Computed values

Hf2CSe MAX phase by OFR2 → volume 15.6 Å³/atom